First-principles data

LiTlPbO4 in Imma by r2SCAN meta-GGA => hole mass along the b-axis 0.88 m₀, mh* (∥ c) 18 m₀, hole mass along the a-axis 25 m₀
Li2Ba2ZrS5 in C2/m by PET-MAD-S 1.6 (machine-learned potential) => lowest optical phonon frequency at Γ (imaginary shown as negative) 35.54 cm⁻¹